Calculated properties

Crystal  Symmetry  Method  Remark  Magnetic moment [μB/formula unit]
VMoSe3S  P3m1  r2SCAN+rVV10  another spin order may be lower  0.97